Simulation summary

Crystal	Symmetry	Method	Result
Sc3Se	Cmcm, No. 63	r²SCAN	lowest optical phonon at the zone centre (negative if imaginary) 108.0 cm⁻¹; mean linear thermal expansion coefficient at 300 K 12.05 10⁻⁶/K; mean Grüneisen parameter at 300 K 1.398; heat capacity at constant pressure at 300 K 97.76 J/(mol K); entropy at 298.15 K 127.96 J/(mol K)
CoLaSc2	C2/m, No. 12	r²SCAN	energy above hull 106 meV/atom; cohesive energy 4.22 eV/atom; states at Fermi level 0.93 per eV per atom; unenhanced Sommerfeld coefficient 8.76 mJ/(mol K²); density 4.96 g/cm³
Cu2IrSc8	C2/m, No. 12	r²SCAN	energy above hull 1 meV/atom; cohesive energy 4.65 eV/atom; states at Fermi level 0.41 per eV per atom; unenhanced Sommerfeld coefficient 10.8 mJ/(mol K²); density 5.07 g/cm³; formation energy with spin-orbit coupling -0.364 eV/atom
Cu2InSr2	Immm, No. 71	r²SCAN	energy above hull 51 meV/atom; cohesive energy 2.97 eV/atom; states at Fermi level 0.50 per eV per atom; unenhanced Sommerfeld coefficient 5.85 mJ/(mol K²); density 5.43 g/cm³